Computed values

At the PET-OMAD-S (machine-learned potential) level, KCuP (space group P6<sub>3</sub>/mmc) shows a wavenumber of the lowest-lying optical phonon at the Brillouin zone centre (negative if imaginary) of 52.86 cm⁻¹.

At the r2SCAN meta-GGA level, TiNb (space group Cmmm) shows a theoretical density of 6.59 g/cm^3, a decomposition energy (negative if stable) of 50 meV per atom, an E<sub>coh</sub> of 5.51 eV per atom and a N(E<sub>F</sub>) of 1.23 per eV per atom.